DFT results

Au3Pd (space group Pmmn) / PET-MAD-S 1.6 (machine-learned potential) / cell volume (Z = 2): 137.0 Å³